Formula  Space group  System  Functional  Result
infinite-layer SrCuO₂  -  -  DFT-r2SCAN  DOS near EF (about ±0.2 eV) 0.174 states/eV per atom; ⟨vF⟩ 6.911 10⁵ m/s; Drude ħω_p (rms average over x, y and z) 4.129 eV; ωp (basal plane) 5.050 eV; ωp ∥ c 0.397 eV; (ρλ)_avg over directions 20.47 10⁻¹⁶ Ω m²
UPtPb  P-62m  -  optB86b-vdW  DOS near EF (about ±0.2 eV) 2.421 states/eV per atom; spin polarisation near the Fermi level 79.88 %; maximum site-projected spin moment 2.415 μ_B
HfNbFe  Imma  -  HISS  DOS near EF (about ±0.2 eV) 0.526 states/eV per atom
Mn2AlSi  I4/mmm  (100) surface, 5.6 Å film  DFT-r2SCAN  DOS near EF (about ±0.2 eV) 0.403 states/eV per atom; spin polarisation near the Fermi level -28.07 %; maximum site-projected spin moment 3.634 μ_B
HgSiSe  P3m1  at 1 GPa  DFT-HSE06  DOS near EF (about ±0.2 eV) 0.239 states/eV per atom; ⟨vF⟩ 9.667 10⁵ m/s
Pt₂CoNiAl₆  Pm  +1.5% equibiaxial strain in (001)  DFT-PBEsol  DOS near EF (about ±0.2 eV) 0.318 states/eV per atom; energy relative to the unstrained structure 5.677 meV per atom; mean biaxial stress (tension positive) 4.138 GPa
CaPt₂Ge₂  I4/mmm  -  DFT-PBEsol  DOS near EF (about ±0.2 eV) 0.503 states/eV per atom; Drude ħω_p (rms average over x, y and z) 5.412 eV; ωp (basal plane) 5.511 eV; ωp ∥ c 5.208 eV; (ρλ)_avg over directions 11.02 10⁻¹⁶ Ω m²; (ρλ)_ab 10.03 10⁻¹⁶ Ω m²
Mo₅Rh₃Ni₂  Cm  external pressure of 10 GPa  r2SCAN+rVV10  DOS near EF (about ±0.2 eV) 0.841 states/eV per atom
TaPt₂Pd  Pmmn  -  MS-B86bl  DOS near EF (about ±0.2 eV) 0.437 states/eV per atom
Sc₂GeS  P6₃/mmc  -  DFT (LDA)  DOS near EF (about ±0.2 eV) 0.470 states/eV per atom
WTiN  C2/m  -  DFT (LDA)  DOS near EF (about ±0.2 eV) 0.643 states/eV per atom
WPt2  Immm  at 4 GPa  DFT-HSE06  DOS near EF (about ±0.2 eV) 0.428 states/eV per atom; ⟨vF⟩ 6.903 10⁵ m/s
In₃NAs₂  P3m1  ε_[0001] = -1.5%, uniaxial  DFT-r2SCAN  DOS near EF (about ±0.2 eV) 0.097 states/eV per atom; energy relative to the unstrained structure 1.814 meV per atom; stress along the uniaxial loading direction (positive for tension) -1.662 GPa
linzhiite (FeSi₂)  -  (101)-oriented surface, 9.5 Å thick layer  DFT-PBEsol  DOS near EF (about ±0.2 eV) 0.374 states/eV per atom
Nb₂TiMo  P4/mmm  using the Nb₂WMo cell parameters  TASK  DOS near EF (about ±0.2 eV) 1.179 states/eV per atom; ⟨vF⟩ 4.326 10⁵ m/s
Ti₂Rh  I4/mmm  +0.5% equibiaxial strain in (100)  DFT (LDA)  DOS near EF (about ±0.2 eV) 0.517 states/eV per atom; ⟨vF⟩ 3.852 10⁵ m/s
BaMg₂Ag₂Ga₂  R3̄m  -  optB88-vdW  DOS near EF (about ±0.2 eV) 0.502 states/eV per atom
TaMo₄  I4/m  +3.6% equibiaxial strain in (001)  DFT (LDA)  DOS near EF (about ±0.2 eV) 0.551 states/eV per atom; energy relative to the unstrained structure 64.03 meV per atom; mean biaxial stress (tension positive) 17.13 GPa
Pt₇Cu  Fm3̄m  ε_[111] = +2%, uniaxial  DFT-HSE06  DOS near EF (about ±0.2 eV) 0.661 states/eV per atom
ordered Cd₀.₅Mg₀.₅Te  P4/mmm  -  DFT (LDA)  DOS near EF (about ±0.2 eV) 0.322 states/eV per atom; ⟨vF⟩ 4.414 10⁵ m/s
rock-salt NbC  Fm3̄m  +2% equibiaxial strain in (110)  SOGGA  DOS near EF (about ±0.2 eV) 0.366 states/eV per atom; ⟨vF⟩ 8.020 10⁵ m/s; Drude ħω_p (rms average over x, y and z) 7.458 eV; (ρλ)_avg over directions 7.250 10⁻¹⁶ Ω m²; mean biaxial stress (tension positive) 12.22 GPa
PdCoNi₄  Pmmm  -  WC  DOS near EF (about ±0.2 eV) 1.280 states/eV per atom; spin polarisation near the Fermi level -75.68 %; maximum site-projected spin moment 1.871 μ_B
In3Au2Co2Sb3  P3m1  -  SCAN  DOS near EF (about ±0.2 eV) 0.538 states/eV per atom
Ag₃In  I4/mmm  ε_[001] = -0.8%, uniaxial  MS2  DOS near EF (about ±0.2 eV) 0.283 states/eV per atom; ⟨vF⟩ 13.13 10⁵ m/s